Calculated properties

Task: estimate the PBEsol result for Ti3V3Pb2O (P1).
Answer: energy of formation -0.6 eV/atom

Task: estimate the mBEEF result for NiWP2 (P63/mmc).
Answer: energy of formation -0.4 eV/atom

Task: estimate the r2SCAN result for Mg3RhIn2 (Cmmm).
Answer: energy of formation -0.3 eV/atom

Task: estimate the r2SCAN+rVV10 result for BaMgSe2 (Cmcm).
Answer: energy of formation -1.9 eV/atom

Task: estimate the r2SCAN result for CsC6O3NH4 (P21/c).
Answer: energy of formation -0.6 eV/atom

Q: What does r2SCAN give for Fe3Co3Pt2 (R-3m)?
A: The energy of formation is -0.2 eV/atom.

Q: What does r2SCAN+D3(BJ)-ATM give for a 2D form of ordered PtS0.75Se1.25 (Cm) (1 layer thick)?
A: The energy of formation is -0.4 eV/atom.

Q: What does r2SCAN+rVV10 give for cubic perovskite potassium cadmium fluoride?
A: The energy of formation is -2.7 eV/atom.

Q: What does r2SCAN give for K2Na4Be2O5 (P42/mnm)?
A: The energy of formation is -1.9 eV/atom.

Q: What does MACE-MPA-0 (machine-learned potential) give for lutetium oxysulfide (Lu2O2S) (P-3m1)?
A: The energy of formation is -3.4 eV/atom.

Q: What does r2SCAN+rVV10 give for C5H11IN2OS (P-1)?
A: The energy of formation is -0.3 eV/atom.

Q: What does rSCAN give for MnTiNbAu (P4mm) (remark: doubtful: it includes the strain energy of another functional's geometry)?
A: The energy of formation is -0.2 eV/atom.

Task: estimate the r2SCAN result for La4Zn2S (C2/m).
Answer: energy of formation -0.8 eV/atom

Q: What does PBEsol give for Pt2Cu3Ag3 (R-3m) ((2+2) SL)?
A: The energy of formation is 0.0 eV/atom.

Q: What does r2SCAN give for Hf6Cu7Zn16 (Fm-3m)?
A: The energy of formation is -0.2 eV/atom.

Q: What does r2SCAN give for Ba2PtH6 (Cmce)?
A: The energy of formation is -0.7 eV/atom.

Task: estimate the r2SCAN result for Mg8VO9 (P-31m).
Answer: energy of formation -2.9 eV/atom

Task: estimate the r2SCAN+SOC result for Sr2RuAgN (P4/mmm).
Answer: energy of formation -0.4 eV/atom

Q: What does RPA@r2SCAN give for ordered PdSi0.5Ge0.5S4 (P-1)?
A: The energy of formation is -0.5 eV/atom.

Q: What does r2SCAN+rVV10 give for trinickel diarsenide (Ni3As2) (Imm2)?
A: The energy of formation is -0.2 eV/atom.

Q: What does r2SCAN give for CoNi2Pt4Cu (P4mm)?
A: The energy of formation is -0.1 eV/atom.

Task: estimate the r2SCAN+rVV10 result for HgICl2 (P-1).
Answer: energy of formation -0.6 eV/atom

Q: What does LDA give for YAl6BN8 (P3m1) (remark: doubtful: it includes the strain energy of another functional's geometry)?
A: The energy of formation is -1.5 eV/atom.

Task: estimate the r2SCAN+rVV10 result for In2Ta3Te6 (R32).
Answer: energy of formation -0.3 eV/atom